Simulation summary

With DFT (PBEsol), we obtain for Cu₂CaSrAs₂ [P-3m1] a cell volume of 122.6 Å³ and a number of atoms in the cell of 6.